| Crystal | Symmetry | Functional | Remark | Magnetic moment per formula unit [μB] |
|---|---|---|---|---|
| NaSbI$_4$ | P2/c | r2SCAN+rVV10 | - | 0.00 |
| Ca$_3$CoNb$_2$O$_9$ | P-3m1 | AM05 | another spin order may be lower | 3.0 |
| Mn5Mo | C2/m | r²SCAN | doubtful; another spin order may be lower | 9.14 |
| Li2MgZrO4 | Imm2 | r²SCAN | - | 0.00 |
| Ca$_2$AsI | R-3m | r2SCAN+rVV10 | - | 0.00 |
| CsMn$_2$P$_2$ | I4/mmm | LDA | other calculations of this phase find no net moment | 3.71 |
| Fe$_2$CoIn | P4/mmm | PBE | another spin order may be lower | 6.26 |
| AgHgF$_4$ | I4/mcm | r²SCAN | the magnetic order is undecided | 1.00 |
| RbAg$_2$I$_3$ | Cmcm | r2SCAN+rVV10 | - | 0.00 |
| Zr$_3$CoAl$_3$Sn$_2$ | P-62m | r²SCAN | - | 1.56 |
| Ti$_2$MnFe$_3$ | P6$_3$/mmc | r²SCAN | - | 6.97 |
| PdAlO$_2$ | R-3m | r²SCAN | - | 0.00 |
| K$_3$BF$_6$ | Fm-3m | r2SCAN0 | - | 0.00 |
| Rh$_3$Cu$_3$Ni$_2$ | Amm2 | r²SCAN | doubtful; another spin order may be lower | 3.97 |
| Ni$_7$Si | Fm-3m | r²SCAN | - | 3.71 |
| Tl$_2$AgPS$_4$ | C222 | rev-vdW-DF2 | - | 0.00 |
| Cs$_3$MnFe$_2$O$_6$ | I-42d | r2SCAN+U | - | 0.00 |
| Co$_7$Pt | Fm-3m | SCAN | - | 13.52 |
| Lu$_2$ScSe$_4$ | Cmmm | r2SCAN+rVV10 | - | 0.00 |
| MgHfTiRu3 | P3m1 | r²SCAN | - | 0.00 |
| Ti$_{13}$Se$_{10}$S$_{16}$ | P-3m1 | r2SCAN+rVV10 | - | 0.00 |
| orthorhombic silver chromate | - | HSE06 | - | 0.00 |
| Pb$_8$Zn$_3$F$_{22}$ | Pc | r²SCAN | - | 0.00 |
| GeH4 | I4/mmm | r2SCAN+rVV10 | - | 0.00 |
| MgHfF$_6$ | Fm-3m | r²SCAN | - | 0.00 |
| MnCo$_4$Ge$_6$ | P-3m1 | r²SCAN | - | 0.00 |
| PmP$_2$O$_6$Br | C2/m | r2SCAN+rVV10 | 4f moments left out | 0.00 |
| In$_3$Ga$_4$Al$_5$As$_{12}$ | I-4 | r²SCAN | - | 0.00 |
| Cu$_{16}$Mg$_8$Sn$_7$RuTe$_{32}$ | I-42m | r2SCAN+rVV10 | - | 0.00 |
| manganese sulfide | Fm-3m | PBEsol | other calculations of this phase find no net moment | 3.71 |
| Ba$_4$Mn$_2$TaSbO$_{11}$F | I4$_1$md | r²SCAN | - | 0.00 |
| CeGa2Al2 | I4/mmm | r²SCAN | the magnetic order is undecided | 1.19 |